First-principles data

K2NaGaAs2 (space group Ibam) was studied in r2SCAN+rVV10, where its mean Bader atomic volume of potassium equals 23.7 Å^3, its mean Bader atomic volume of sodium equals 9.8 Å^3, its mean Bader atomic volume of gallium equals 16.7 Å^3 and its mean Bader atomic volume of arsenic equals 43.3 Å^3.

Within r2SCAN+rVV10, C12H7NO3 (space group P-1) is found to have a mean Bader atomic volume of carbon of 10.0 Å^3, a mean Bader atomic volume of hydrogen of 6.1 Å^3, a mean Bader atomic volume of oxygen of 15.9 Å^3 and a mean Bader atomic volume of nitrogen of 7.2 Å^3.

TiMnRuSb (space group F-43m) was studied in r2SCAN meta-GGA, where its mean Bader atomic volume of titanium equals 9.5 Å^3, its mean Bader atomic volume of manganese equals 12.8 Å^3, its mean Bader atomic volume of ruthenium equals 17.9 Å^3 and its mean Bader atomic volume of antimony equals 17.8 Å^3.

SrSc5In3 (space group P63/mcm) was studied in r2SCAN meta-GGA, where its mean Bader atomic volume of scandium equals 15.4 Å^3, its mean Bader atomic volume of strontium equals 19.5 Å^3 and its mean Bader atomic volume of indium equals 42.5 Å^3.

Within r2SCAN meta-GGA, YRh (space group Cmcm) is found to have a mean Bader atomic volume of yttrium of 15.6 Å^3 and a mean Bader atomic volume of rhodium of 26.5 Å^3.

Sc5Au4Sn (space group P4/mmm) was studied in r2SCAN meta-GGA, where its mean Bader atomic volume of scandium equals 11.5 Å^3, its mean Bader atomic volume of gold equals 27.9 Å^3 and its mean Bader atomic volume of tin equals 32.0 Å^3.

Within r2SCAN meta-GGA, alpha-rhombohedral boron is found to have a mean Bader atomic volume of boron of 7.2 Å^3.

Within r2SCAN meta-GGA, K2AgP4O12 (space group Cc) is found to have a mean Bader atomic volume of potassium of 20.4 Å^3, a mean Bader atomic volume of silver of 15.8 Å^3, a mean Bader atomic volume of phosphorus of 3.0 Å^3 and a mean Bader atomic volume of oxygen of 16.6 Å^3.

C12H13Fe2NO6S2 (space group P-1) was studied in r2SCAN+rVV10, where its mean Bader atomic volume of nitrogen equals 10.3 Å^3, its mean Bader atomic volume of hydrogen equals 6.9 Å^3, its mean Bader atomic volume of iron equals 9.5 Å^3, its mean Bader atomic volume of carbon equals 9.2 Å^3, its mean Bader atomic volume of oxygen equals 20.0 Å^3 and its mean Bader atomic volume of sulfur equals 22.3 Å^3.

Mg2HfAl5 (space group I4/mmm) was studied in r2SCAN meta-GGA, where its mean Bader atomic volume of magnesium equals 6.7 Å^3, its mean Bader atomic volume of hafnium equals 17.2 Å^3 and its mean Bader atomic volume of aluminum equals 22.2 Å^3.

Within r2SCAN+rVV10, C28H32CdN2O4P2S4 (space group P-1) is found to have a mean Bader atomic volume of nitrogen of 13.7 Å^3, a mean Bader atomic volume of hydrogen of 6.6 Å^3, a mean Bader atomic volume of cadmium of 16.1 Å^3, a mean Bader atomic volume of carbon of 10.5 Å^3, a mean Bader atomic volume of phosphorus of 6.9 Å^3 and a mean Bader atomic volume of oxygen of 14.4 Å^3.

Within r2SCAN meta-GGA, Y2Zn3Al (space group Imm2) is found to have a mean Bader atomic volume of yttrium of 17.4 Å^3, a mean Bader atomic volume of zinc of 24.2 Å^3 and a mean Bader atomic volume of aluminum of 18.4 Å^3.

MnPd2Pt5 (space group I4/mmm) was studied in r2SCAN meta-GGA, where its mean Bader atomic volume of manganese equals 9.4 Å^3, its mean Bader atomic volume of palladium equals 14.2 Å^3 and its mean Bader atomic volume of platinum equals 16.5 Å^3.

Hf2ZrCoCu2Al3 (space group Amm2) was studied in r2SCAN meta-GGA, where its mean Bader atomic volume of hafnium equals 14.9 Å^3, its mean Bader atomic volume of zirconium equals 14.7 Å^3, its mean Bader atomic volume of cobalt equals 25.0 Å^3, its mean Bader atomic volume of copper equals 22.1 Å^3 and its mean Bader atomic volume of aluminum equals 9.9 Å^3.

Within r2SCAN meta-GGA, calcium pentafluoroaluminate (CaAlF5) (space group Immm) is found to have a mean Bader atomic volume of calcium of 11.9 Å^3, a mean Bader atomic volume of aluminum of 3.0 Å^3 and a mean Bader atomic volume of fluorine of 15.7 Å^3.

NiPd2Pt (space group P4/mmm) was studied in r2SCAN meta-GGA, where its mean Bader atomic volume of nickel equals 10.5 Å^3, its mean Bader atomic volume of palladium equals 14.5 Å^3 and its mean Bader atomic volume of platinum equals 16.5 Å^3.

Within r2SCAN+U, BiCu2F8 (space group I222) is found to have a mean Bader atomic volume of bismuth of 13.6 Å^3, a mean Bader atomic volume of copper of 9.7 Å^3 and a mean Bader atomic volume of fluorine of 13.7 Å^3.

Within r2SCAN meta-GGA, Rb2AuF6 (space group C2/m) is found to have a mean Bader atomic volume of rubidium of 24.1 Å^3, a mean Bader atomic volume of gold of 13.2 Å^3 and a mean Bader atomic volume of fluorine of 14.8 Å^3.

Within r2SCAN+rVV10, Ag6I5Cl (space group P3m1) is found to have a mean Bader atomic volume of silver of 21.6 Å^3, a mean Bader atomic volume of iodine of 41.3 Å^3 and a mean Bader atomic volume of chlorine of 28.8 Å^3.

Within r2SCAN meta-GGA, Sr3Ir4Sn4 (space group I-43m) is found to have a mean Bader atomic volume of strontium of 20.2 Å^3, a mean Bader atomic volume of iridium of 25.5 Å^3 and a mean Bader atomic volume of tin of 26.1 Å^3.

Within r2SCAN+U, Tb2Co(SO4)2(TeO3)2 (space group P-1) is found to have a mean Bader atomic volume of terbium of 13.6 Å^3, a mean Bader atomic volume of cobalt of 8.8 Å^3, a mean Bader atomic volume of tellurium of 19.2 Å^3, a mean Bader atomic volume of sulfur of 3.5 Å^3 and a mean Bader atomic volume of oxygen of 14.7 Å^3.

Within r2SCAN meta-GGA, La8YIn2 (space group Immm) is found to have a mean Bader atomic volume of lanthanum of 34.0 Å^3, a mean Bader atomic volume of yttrium of 33.8 Å^3 and a mean Bader atomic volume of indium of 40.7 Å^3.

CaPdZnSn2 (space group I-4m2) was studied in r2SCAN meta-GGA, where its mean Bader atomic volume of calcium equals 15.6 Å^3, its mean Bader atomic volume of palladium equals 23.9 Å^3, its mean Bader atomic volume of zinc equals 17.6 Å^3 and its mean Bader atomic volume of tin equals 28.4 Å^3.

CoNi2Ga6 (space group P-3m1) was studied in r2SCAN meta-GGA, where its mean Bader atomic volume of cobalt equals 14.2 Å^3, its mean Bader atomic volume of nickel equals 14.4 Å^3 and its mean Bader atomic volume of gallium equals 15.0 Å^3.

Within r2SCAN meta-GGA, Ca3EuN2I2 (space group Pm) is found to have a mean Bader atomic volume of calcium of 13.9 Å^3, a mean Bader atomic volume of europium of 20.4 Å^3, a mean Bader atomic volume of nitrogen of 22.2 Å^3 and a mean Bader atomic volume of iodine of 40.2 Å^3.

Zr2NiAu3Al2 (space group P3m1) was studied in r2SCAN meta-GGA, where its mean Bader atomic volume of zirconium equals 14.1 Å^3, its mean Bader atomic volume of nickel equals 17.1 Å^3, its mean Bader atomic volume of gold equals 25.4 Å^3 and its mean Bader atomic volume of aluminum equals 9.1 Å^3.

WFe2 (space group Fd-3m) was studied in r2SCAN meta-GGA, where its mean Bader atomic volume of tungsten equals 16.3 Å^3 and its mean Bader atomic volume of iron equals 11.1 Å^3.

Within r2SCAN meta-GGA, Sc3Mg (space group P63/mmc) is found to have a mean Bader atomic volume of scandium of 21.5 Å^3 and a mean Bader atomic volume of magnesium of 16.7 Å^3.

C3H8N4O2S (space group P21/c) was studied in r2SCAN+rVV10, where its mean Bader atomic volume of carbon equals 5.9 Å^3, its mean Bader atomic volume of hydrogen equals 3.2 Å^3, its mean Bader atomic volume of oxygen equals 17.1 Å^3, its mean Bader atomic volume of nitrogen equals 16.5 Å^3 and its mean Bader atomic volume of sulfur equals 30.8 Å^3.

cadmium sulfide (CdS) (space group Pmmn) was studied in r2SCAN+rVV10, where its mean Bader atomic volume of cadmium equals 21.1 Å^3 and its mean Bader atomic volume of sulfur equals 31.4 Å^3.

Within r2SCAN+rVV10, C4H10ClNO2 (space group P21/c) is found to have a mean Bader atomic volume of carbon of 7.5 Å^3, a mean Bader atomic volume of hydrogen of 5.1 Å^3, a mean Bader atomic volume of oxygen of 15.1 Å^3, a mean Bader atomic volume of nitrogen of 12.5 Å^3 and a mean Bader atomic volume of chlorine of 34.1 Å^3.

Within r2SCAN+U, SrNbV2O8 (space group P-3m1) is found to have a mean Bader atomic volume of strontium of 17.8 Å^3, a mean Bader atomic volume of niobium of 9.4 Å^3, a mean Bader atomic volume of vanadium of 7.8 Å^3 and a mean Bader atomic volume of oxygen of 16.9 Å^3.